DFT results

crystal, symmetry, case, functional, remark, result
hexagonal HfMn₂, P6₃/mmc, "(101̄0) face, 4.2 Å film", DFT (PBEsol), -, mean density of states in a window of roughly ±0.2 eV centred on EF 1.274 states/eV per atom; spin polarization P close to the Fermi level 14.48 %; maximum local spin moment 3.156 Bohr magnetons
Ca3Bi2O, Pbam, -, r2SCAN+rVV10, -, formation energy -1.6 eV atom⁻¹
rock-salt lanthanum phosphide, -, "V_La, in the growth that favours it most", r2SCAN+rVV10 with HSE06 band edges, further charges may be stable, formation energy at the VBM for charge state +3 4.02 eV; formation energy at the VBM for charge state +2 3.78 eV
P63/mmc Ru(0001) on Fm-3m RbCl(100), -, -, r2SCAN+rVV10, this method failed a lab check: work of separation, ideal work of separation 0.44 J m⁻²
monoclinic La₄Rh₂Ga, Cc, -, r2SCAN meta-GGA, -, 46 component of the elastic stiffness tensor in Voigt notation 0.6 GPa
orthorhombic RbLiNpTe₃, Cmcm, -, r2SCAN+rVV10, -, Np-projected spin moment magnitude from a calculation with spin-orbit coupling 3.13 Bohr magnetons
TaWMo4, Cmmm, -2% biaxial strain in the (010) plane, PET-OMat-S (machine-learned potential), without LO-TO splitting, highest Γ-point phonon frequency 271 cm⁻¹
orthorhombic RbTbZnTe₃, Cmcm, (011) face, r2SCAN+rVV10, -, E_surf 0.4 J m⁻²
trigonal BiMgInBr₆, P3̄1c, -, r2SCAN+rVV10, -, EFG tensor eigenvalue Vzz for Bi 1.24 ×10²¹ V/m²; asymmetry parameter η of the Bi EFG tensor 0.00; Bi quadrupolar coupling magnitude 12.6 MHz; Bi NQR frequency ν_NQR (highest line) 2.11 MHz; EFG tensor eigenvalue Vzz for Mg -0.093 ×10²¹ V/m²; asymmetry parameter η of the Mg EFG tensor 0.00
monoclinic Cs₂Pt(CN)₄Br₂, C2/c, -, r2SCAN meta-GGA, -, 46 component of the elastic stiffness tensor in Voigt notation 3.0 GPa
rhombohedral InAlAs₂, R3m, conduction electrons, r2SCAN + SOC, -, "max. power factor/τ (Seebeck magnitude ≥ 100 μV/K, T = 300 K) 1.1 ×10¹⁰ W/(m K² s); max. power factor/τ (Seebeck magnitude ≥ 100 μV/K, T = 600 K) 20 ×10¹⁰ W/(m K² s)"
melt-quenched amorphous Nb₂O₅-SiO₂-TeO₂ (molar ratio 21.2:8.5:70.3), -, -, r2SCAN+rVV10, a learned potential made the glass, minimum thermal conductivity κ_min at 300 K from the Cahill model 0.67 W/(m·K); Cahill-Pohl lower limit to the thermal conductivity at high T 0.71 W/(m·K); longitudinal sound velocity 3.64 km/s; transverse sound velocity 2.08 km/s
tetragonal Ni₄IrPd₃, I4/mmm, -, r2SCAN meta-GGA, -, theoretical energy gap including spin-orbit interaction 0.00 eV
orthorhombic LaNi₄Sn, Cmmm, -, r2SCAN meta-GGA, "metallic, and in good metals electrons carry most of the heat", bulk modulus divided by modulus of rigidity 2.51; vl 4.85 km/s; shear wave velocity 2.47 km/s; mean acoustic wave velocity 2.77 km/s; Debye characteristic temperature 329 K; minimum phonon thermal conductivity 0.86 W/(m·K)
rhombohedral LaPdPtAl, R3m, -, r2SCAN meta-GGA, -, nearest-neighbour Pt–Al distance 2.57 angstrom; nearest-neighbour Pd–Al distance 2.62 angstrom; nearest-neighbour La–Pt distance 3.15 angstrom
trigonal CsRbZn₂P₂, P3̄m1, -, DFT-LDA, -, directional harmonic mean hole mass ⟨1/mh*⟩⁻¹ 0.157 m_0
rhombohedral CaBi₂HfO₆, R3, at 300 K, r2SCAN meta-GGA, -, phononic part of the thermal conductivity for heat flow along the crystallographic a axis 1.9 W/(m·K); LTC along the b-axis 1.9 W/(m·K); c-axis lattice thermal conductivity 1.9 W/(m·K)
monoclinic Ti₂RhPt₆, C2/m, -, r2SCAN meta-GGA, -, ε1 at 633 nm 1.4; absorptive part ε2 of the complex permittivity for 633 nm light 34
tetragonal La₂RuRh₃Si₄, P4̄m2, -, r2SCAN meta-GGA, -, "CIELAB lightness L* 72; CIELAB a* (+ red, − green) 1; yellowness (b*) 2; C* 2"
SbSe2, Cm, -, r2SCAN+rVV10, -, theoretical smallest direct gap 0.60 eV; theoretical energy gap including spin-orbit interaction 0.58 eV
tetragonal Rb₂ZnCl₂F₂, I4/mmm, -, r2SCAN + SOC, -, SOC-induced valence-band spin splitting 0.00 meV; k-linear spin-splitting coefficient of the valence band 0.00 eV Å; energy separation of the spin-split conduction bands 0.00 meV; linear spin-splitting coefficient of the conduction band 0.00 eV Å
cubic Tl₃VSe₄, I4̄3m, "(110) face, half a layer of Tl termination above Se", r2SCAN+rVV10, -, outward displacement of the outermost Tl atoms relative to the slab centre -0.44 angstrom
orthorhombic HoZn₃, Pnma, -, r2SCAN meta-GGA, -, reflectance trough wavelength 480 nm; dip reflectance 53 %
B-niobium(V) oxide, C2/c, "Hᵢ, in the growth that favours it most", r2SCAN with HSE06 band edges, further charges may be stable, formation energy at the VBM for charge state +1 -2.53 eV; formation energy at the VBM for charge state 0 1.10 eV